DFT results

DFT-r2SCAN run on VCo5Ga2 [I4/mmm] finished: stiffness coefficient c11 = 321 GPa, stiffness coefficient c12 = 60.1 GPa, stiffness coefficient c13 = 137 GPa, stiffness coefficient c33 = 263 GPa, stiffness coefficient c44 = 128 GPa, stiffness coefficient c66 = 52.5 GPa
r2SCAN+rVV10 run on C4H22Cl3O10Pr [P-1] finished: stiffness coefficient c11 = 39.7 GPa, stiffness coefficient c12 = 24.9 GPa, stiffness coefficient c13 = 20.8 GPa, stiffness coefficient c22 = 46.3 GPa, stiffness coefficient c23 = 19.1 GPa, stiffness coefficient c33 = 44.4 GPa
DFT-r2SCAN run on LaHo3S6 [P2_1/m] finished: stiffness coefficient c44 = 40.0 GPa, stiffness coefficient c55 = 36.6 GPa, stiffness coefficient c66 = 27.8 GPa, stiffness coefficient c15 = 0.0 GPa, stiffness coefficient c25 = -0.8 GPa, stiffness coefficient c35 = -10.4 GPa
DFT-r2SCAN run on MgZnTi2O6 [R3] finished: stiffness coefficient c15 = 1.2 GPa
DFT-r2SCAN run on MgMnAu6 [C2/m] finished: stiffness coefficient c44 = 38.8 GPa, stiffness coefficient c55 = 28.8 GPa, stiffness coefficient c66 = 44.2 GPa, stiffness coefficient c15 = -10.2 GPa, stiffness coefficient c25 = 3.1 GPa, stiffness coefficient c35 = 11.5 GPa
DFT-r2SCAN run on GaTi8N4 [I4/m] finished: stiffness coefficient c11 = 250 GPa, stiffness coefficient c12 = 180 GPa, stiffness coefficient c13 = 95.8 GPa, stiffness coefficient c33 = 389 GPa, stiffness coefficient c44 = 140 GPa, stiffness coefficient c66 = 85.5 GPa
DFT-r2SCAN run on HfS2 [P2_1/m] finished: stiffness coefficient c46 = 16.4 GPa
r2SCAN+U run on alpha-PbO2-type MnF2 finished: stiffness coefficient c44 = 20.6 GPa, stiffness coefficient c55 = 35.1 GPa, stiffness coefficient c66 = 41.5 GPa
r2SCAN+rVV10 run on Nb5V3S20 [Cm] finished: stiffness coefficient c11 = 56.7 GPa, stiffness coefficient c12 = 20.7 GPa, stiffness coefficient c13 = 15.1 GPa, stiffness coefficient c22 = 159 GPa, stiffness coefficient c23 = 12.5 GPa, stiffness coefficient c33 = 91.3 GPa
DFT-r2SCAN run on La3YPt4 [P-1] finished: stiffness coefficient c44 = 30.1 GPa, stiffness coefficient c55 = 27.4 GPa, stiffness coefficient c66 = 18.8 GPa, stiffness coefficient c14 = -1.6 GPa, stiffness coefficient c15 = -4.5 GPa, stiffness coefficient c16 = -4.9 GPa
DFT-r2SCAN run on Y3Mg3CuAgGa [P-6] finished: stiffness coefficient c11 = 93.7 GPa, stiffness coefficient c12 = 40.7 GPa, stiffness coefficient c13 = 53.0 GPa, stiffness coefficient c33 = 88.5 GPa, stiffness coefficient c44 = 46.6 GPa
r2SCAN+rVV10 and r2SCAN run on HgZnSe2 [Pmn2_1] finished: stiffness coefficient c44 = 16.0 GPa, stiffness coefficient c55 = 15.4 GPa, stiffness coefficient c66 = 17.8 GPa